Computed values

Task: estimate the PBEsol result for Co4Pt3 (space group I4/mmm).
Answer: volume of the conventional unit cell 176.0 Å³, number of formula units Z 2 and volume per atom 12.57 Å³

Q: What does r2SCAN give for La$_{3}$Bi$_{3}$O$_{11}$ (space group Pn-3, cubic)?
A: The volume of the conventional unit cell (68 atoms) is 1017 Å³.

Q: What does SevenNet-l3i5 (machine-learned potential) give for KBiTi$_{2}$O$_{6}$ (space group Pmm2, orthorhombic) (remark: doubtful: it relaxed to a cell whose proportions differ from the given one's by over 8%)?
A: The volume of the conventional unit cell is 139.5 Å³, the number of atoms in the cell is 10 and the volume per atom is 13.95 Å³.

Task: estimate the MACE-MPA-0 (machine-learned potential) result for ScNi5 (space group Cmmm).
Answer: volume of the conventional unit cell 146.2 Å³, number of atoms in the cell 12 and volume per atom 12.18 Å³

Q: What does BLYP give for Na$_{2}$ZnF$_{4}$ (space group I4/mmm, tetragonal)?
A: The volume of the conventional unit cell is 200.0 Å³ and the number of atoms in the cell is 14.

Task: estimate the PET-MAD-S 1.6 (machine-learned potential) result for NbMo$_{4}$ (space group P-1, triclinic).
Answer: volume of the conventional unit cell (5 atoms) 80.77 Å³

Q: What does r²SCAN+D4 give for CaMg$_{2}$P$_{2}$O$_{8}$ (space group P-3, trigonal)?
A: The volume of the conventional unit cell is 172.4 Å³, the number of atoms in the cell is 13 and the volume per atom is 13.26 Å³.

Q: What does PBE give for SrAl2Ge2 (space group P-3m1)?
A: The volume of the conventional unit cell (Z = 1) is 117.7 Å³ and the volume per atom is 23.55 Å³.

Task: estimate the LDA result for CoB (cobalt monoboride) (space group Pnma, orthorhombic).
Answer: volume of the conventional unit cell 58.96 Å³ and number of formula units Z 4

Task: estimate the r2SCAN result for Ti$_{2}$O$_{3}$S (space group C2, monoclinic).
Answer: volume of the conventional unit cell 1387 Å³ and number of atoms in the cell 96

Task: estimate the r²SCAN+rVV10 result for Y$_{8}$Ge$_{3}$Te$_{4}$Se (space group R-3m, rhombohedral).
Answer: volume of the conventional unit cell (hexagonal axes) 1300 Å³ and number of formula units Z 3

Task: estimate the r2SCAN result for AlP (aluminum monophosphide) (space group P6$_{3}$, hexagonal).
Answer: volume of the conventional unit cell (Z = 14) 595.0 Å³

Task: estimate the LDA result for MnAu$_{3}$B$_{2}$C$_{2}$ (space group P-6m2, hexagonal).
Answer: volume of the conventional unit cell 92.13 Å³, number of formula units Z 1 and volume per atom 11.52 Å³

Q: What does rVV10 give for Pt$_{3}$SSe$_{2}$Te$_{3}$ (space group Cm, monoclinic)?
A: The volume of the conventional unit cell (18 atoms) is 422.2 Å³ and the volume per atom is 23.45 Å³.

Task: estimate the r2SCAN result for NaN3 (space group R-3m).
Answer: volume of the conventional unit cell (hexagonal axes) 176.3 Å³ and number of formula units Z 3

Q: What does CHGNet 0.3.0+D3(BJ) (machine-learned potential) give for C$_{4}$Cl$_{3}$CoO$_{4}$Si (space group R3, rhombohedral)?
A: The volume of the conventional unit cell (hexagonal axes) is 734.0 Å³, the number of formula units Z is 3 and the volume per atom is 18.82 Å³.